Computed values

crystal  symmetry  method  result
Ga$_{2}$AgLa  Pnma  r2SCAN meta-GGA  cell volume 338.2 Å³; number of formula units Z 4; volume per atom 21.14 Å³
ZnLiSBr  P3m1  DFT (PBEsol)  unit cell volume (Z = 1) 85.48 Å³